## triclinic C19H15FO2 (P-1)
r2SCAN+rVV10 shifted to the HSE06 gap results
direct optical absorption onset E_onset at 1 μm⁻¹: 3.57 eV
computed offset of the absorption onset above the band gap: 0.01 eV
direct optical absorption onset E_onset at 10 μm⁻¹: 4.04 eV
absorption coefficient at 589 nm from direct transitions: 0.00 per μm
ideal solar cell efficiency η (thickness L = 0.5 μm, direct absorption): 0.9 %

## monoclinic ZnGeF4 (C2/c)
r2SCAN+rVV10 shifted to the HSE06 gap results
direct optical absorption onset E_onset at 1 μm⁻¹: 4.64 eV
computed offset of the absorption onset above the band gap: 0.67 eV
direct optical absorption onset E_onset at 10 μm⁻¹: 4.77 eV
absorption coefficient at 589 nm from direct transitions: 0.00 per μm
ideal solar cell efficiency η (thickness L = 0.5 μm, direct absorption): 0.0 %

## tetragonal Sn2RbCl5 (I4/mcm)
r2SCAN+rVV10 shifted to the HSE06 gap results
direct optical absorption onset E_onset at 1 μm⁻¹: 3.88 eV
computed offset of the absorption onset above the band gap: 0.10 eV
direct optical absorption onset E_onset at 10 μm⁻¹: 3.97 eV
absorption coefficient at 589 nm from direct transitions: 0.00 per μm
ideal solar cell efficiency η (thickness L = 0.5 μm, direct absorption): 0.1 %

## scheelite-type lithium scandium tetrafluoride
r2SCAN shifted to the HSE06 gap results
direct optical absorption onset E_onset at 1 μm⁻¹: 8.89 eV
computed offset of the absorption onset above the band gap: 0.04 eV
direct optical absorption onset E_onset at 10 μm⁻¹: 8.99 eV
absorption coefficient at 589 nm from direct transitions: 0.00 per μm
ideal solar cell efficiency η (thickness L = 0.5 μm, direct absorption): 0.0 %

## LiTlTiF6 (P312)
r2SCAN shifted to the HSE06 gap results
direct optical absorption onset E_onset at 1 μm⁻¹: 5.00 eV
computed offset of the absorption onset above the band gap: 0.10 eV
direct optical absorption onset E_onset at 10 μm⁻¹: 5.11 eV
absorption coefficient at 589 nm from direct transitions: 0.00 per μm
ideal solar cell efficiency η (thickness L = 0.5 μm, direct absorption): 0.0 %

## enstatite (magnesium metasilicate)
r2SCAN shifted to the HSE06 gap results
direct optical absorption onset E_onset at 1 μm⁻¹: 7.19 eV
computed offset of the absorption onset above the band gap: 0.42 eV
direct optical absorption onset E_onset at 10 μm⁻¹: 8.21 eV
absorption coefficient at 589 nm from direct transitions: 0.00 per μm
ideal solar cell efficiency η (thickness L = 0.5 μm, direct absorption): 0.0 %

## orthorhombic CsSiF5 (Imm2)
r2SCAN shifted to the HSE06 gap results
direct optical absorption onset E_onset at 1 μm⁻¹: 9.64 eV
computed offset of the absorption onset above the band gap: 0.81 eV
direct optical absorption onset E_onset at 10 μm⁻¹: 10.88 eV
absorption coefficient at 589 nm from direct transitions: 0.00 per μm
ideal solar cell efficiency η (thickness L = 0.5 μm, direct absorption): 0.0 %

## rhombohedral Dy3SmNa4S8 (R-3m)
r2SCAN shifted to the HSE06 gap results
remark: 4f levels left out
direct optical absorption onset E_onset at 1 μm⁻¹: 3.90 eV
computed offset of the absorption onset above the band gap: 0.73 eV
direct optical absorption onset E_onset at 10 μm⁻¹: 3.98 eV
absorption coefficient at 589 nm from direct transitions: 0.00 per μm
ideal solar cell efficiency η (thickness L = 0.5 μm, direct absorption): 0.3 %

## tetragonal BaU2O7 (barium diuranate) (I41/amd)
r2SCAN shifted to the HSE06 gap + spin-orbit coupling results
direct optical absorption onset E_onset at 1 μm⁻¹: 3.80 eV
computed offset of the absorption onset above the band gap: 0.18 eV
direct optical absorption onset E_onset at 10 μm⁻¹: 4.22 eV
absorption coefficient at 589 nm from direct transitions: 0.00 per μm
ideal solar cell efficiency η (thickness L = 0.5 μm, direct absorption): 0.4 %

## monoclinic C12H8N4S (C2/c)
r2SCAN+rVV10 shifted to the HSE06 gap results
direct optical absorption onset E_onset at 1 μm⁻¹: 3.62 eV
computed offset of the absorption onset above the band gap: 0.06 eV
direct optical absorption onset E_onset at 10 μm⁻¹: 3.65 eV
absorption coefficient at 589 nm from direct transitions: 0.00 per μm
ideal solar cell efficiency η (thickness L = 0.5 μm, direct absorption): 0.8 %

## rhombohedral UTm6O12 (R-3)
r2SCAN shifted to the HSE06 gap results
remark: 4f levels left out
direct optical absorption onset E_onset at 1 μm⁻¹: 4.53 eV
computed offset of the absorption onset above the band gap: 0.81 eV
direct optical absorption onset E_onset at 10 μm⁻¹: 4.97 eV
absorption coefficient at 589 nm from direct transitions: 0.00 per μm
ideal solar cell efficiency η (thickness L = 0.5 μm, direct absorption): 0.1 %

## tetragonal AgK5O2S (P4/mmm)
r2SCAN+rVV10 shifted to the HSE06 gap results
direct optical absorption onset E_onset at 1 μm⁻¹: 3.42 eV
computed offset of the absorption onset above the band gap: 0.49 eV
direct optical absorption onset E_onset at 10 μm⁻¹: 4.10 eV
absorption coefficient at 589 nm from direct transitions: 0.00 per μm
ideal solar cell efficiency η (thickness L = 0.5 μm, direct absorption): 1.5 %